Formula & Space group & Case & Functional & Result \\
\hline
CuAu-type InMg & - & - & r2SCAN meta-GGA & N(E) within ~0.2 eV of EF 0.369 states/eV per atom; ħω_p (directional average) 9.660 eV; bare in-plane plasma frequency ωp,ab 9.851 eV; c-axis unscreened plasma energy 9.268 eV; (ρλ)_avg over directions 7.954 10⁻¹⁶ Ω m²; in-plane ρ0 × λ (⊥ c) 7.726 10⁻¹⁶ Ω m² \\
BaPd2Sb2 & - & (100) film, about 7 Å thick, with Ni for the outermost Pd & r2SCAN meta-GGA & N(E) within ~0.2 eV of EF 0.772 states/eV per atom \\
Co3Ir3Mo2 & Amm2 & - & r2SCAN meta-GGA & net magnetization 0.46 μB per atom \\
Ga2InPd8 & Immm & - & r2SCAN meta-GGA & Pd 4d orbital occupancy per atom 9.3; occupied Pd 4d band center relative to the Fermi level -2.70 eV; In 5s orbital occupancy per atom 1.1; occupied In 5s band center relative to the Fermi level -6.27 eV; In 5p orbital occupancy per atom 1.9; occupied In 5p band center relative to the Fermi level -3.71 eV \\